Calculated properties

[GGA-PBEsol] monoclinic Cs₂Ir₂Pt₂GeSiAs₂ (C2): conventional cell volume = 469.8 Å³, number of formula units Z = 2, volume per atom = 23.49 Å³
[SCAN] monoclinic Pb₇Bi₄Se₁₃ (lead bismuth selenide) (C2/m): conventional cell volume = 1418 Å³, number of atoms in the cell = 48, volume per atom = 29.54 Å³